According to DFT-PBEsol, hexagonal KO [P6̄2m] has a unit cell volume (12 atoms) of 212.1 Å³.
According to hybrid DFT (HSE06), tetragonal Rb₃TcO₄ [I4̄2m] has a volume of the unit cell of 346.6 Å³, a number of formula units Z of 2 and a volume per atom of 21.66 Å³.